Simulation summary

r²SCAN+rVV10 run on amorphous Zr50Si22Hf20La8 oxide (remark: a learned potential made the glass) finished: density = 5.758 g cm⁻³, Young's modulus E = 113.794 GPa, mean number of nearest neighbours around a cation = 6.034, average distance between bonded atoms = 2.093 Å, E_form = -3.531 eV atom⁻¹
a learned potential run on amorphous La0.55Si0.36Ti0.09O1.73 finished: density = 4.886 g cm⁻³, number density of atoms = 67.719 atoms/nm³, mean cation co-ordination number = 6.013
r2SCAN meta-GGA run on ScNi3Ge2 [P6_3/mmc] finished: density = 7.33 g cm⁻³, cohesive energy per atom = 4.83 eV atom⁻¹, electronic density of states at the Fermi level N(EF) = 0.555 per eV per atom
r2SCAN meta-GGA run on BaLaSbO5 [P42/n], no spin finished: density = 6.28 g cm⁻³, cohesive energy per atom = 5.40 eV atom⁻¹